magnetite (iron(II,III) oxide) [#227], -1% uniaxial strain along [110] by DFT-PBEsol -> magnetization M 0.6 μ_B/atom [lab value: unstrained Fe3O4 (inverse spinel, Fd-3m): saturation moment per atom = 0.586 μB (low temperature)]
Zr3SiC [Cmcm] by DFT-r2SCAN -> compression modulus 156 GPa
hexagonal diamond Si [P63/mmc], interstitial Si by r²SCAN with HSE06 band edges (remark: further charges may be stable) -> ZPL energy for electron capture by the +2 charge state 0.63 eV, Franck–Condon shift for electron capture at charge +2 0.04 eV, emission maximum assuming radiative electron capture by a center of charge +2 0.59 eV, spectral width of the emission at room temperature (e⁻ capture, initial q = +2) 0.11 eV
C6H6NO8PrS [#2] by r²SCAN+rVV10 -> nearest-neighbour H–O distance 0.98 Å, nearest-neighbour H–C distance 1.08 Å, nearest-neighbour C–O distance 1.24 Å, nearest-neighbour N–O distance 1.30 Å, C–C nearest-neighbor distance 1.37 Å, nearest-neighbour O–S distance 1.46 Å